Ra4PbO5 (space group I4); r2SCAN; unit cell volume: 447.6 Å³; number of atoms in the cell: 20
Ag1 I3 O9 Pd1 (space group P1̄); RPBE (remark: it relaxed far from the starting structure); unit cell volume: 590.2 Å³; number of formula units Z: 2; volume per atom: 21.08 Å³